According to EAM (force field), CoTiAl3 in P3m1 has a unit cell volume (Z = 1) of 85.98 Å³. At the r2SCAN meta-GGA level, tetragonal Ag2Zr in I4/mmm shows a unit-cell volume of 113.4 Å³, a number of formula units Z of 2 and a volume per atom of 18.90 Å³.